Calculated properties

Formula; Symmetry; System; Functional; Remark; Result
CoCuHfIn; F-43m, No. 216; -; r2SCAN + SOC; -; "Co orbital moment for magnetization along [1 −1 1] 0.075 μB; Hf orbital moment for magnetization along [110] 0.001 μB; Co orbital moment for magnetization along [110] 0.082 μB"
Cl3Cs2FPb; Immm, No. 71; -; r2SCAN+rVV10 shifted to the HSE06 gap; -; "na(589 nm) 1.70; refractive index for 589 nm light polarised parallel to the b-axis 1.88; n (E ∥ c, λ = 589 nm) 1.81"
CaO4P2; I4/mmm, No. 139; -; GGA-PBEsol; -; average volume per atom 11.7 A^3/atom
ordered ZnInAsSe0.5S0.5; Pm, No. 6; under +2.25% shear between [100] and [010]; GGA-PBEsol; -; "589 nm reflectivity 33.83 %; index of refraction n for 589 nm light 3.677; optical constant k at λ = 589 nm 0.595; index of refraction n for 193 nm light 1.589; optical constant k at λ = 193 nm 2.198"
B2MoO6; C2, No. 5; (11-1) face; r²SCAN; perhaps lowered by a distortion; γ_surf 0.57 J m-2
Ba3Sc4O9; R-3m; neutral Sc vacancy, site 6c at 0 0 0.16, Sc-rich; r²SCAN; -; "unrelaxed defect formation energy 14.59 eV; change in net magnetisation 1 μB"
ZnGa2GeN4; I-42m; Ge on Ga's site; r2SCAN with HSE06 band edges; further charges may be stable; "(1+/0) defect level above the top of the valence band 2.96 eV; (1+/0) defect level below the bottom of the conduction band 0.03 eV"
NaNiPS4; I4/mcm, No. 140; -; r²SCAN; -; "magnitude of e²qQ/h at the Ni site 74.6 MHz; position of the highest-frequency peak in the nickel NQR spectrum 37.3 MHz; electric field gradient Vzz at P -0.96 ×10²¹ V/m²; P-site field-gradient asymmetry parameter 0.00; electric field gradient Vzz at S 15.6 ×10²¹ V/m²; S-site field-gradient asymmetry parameter 0.70"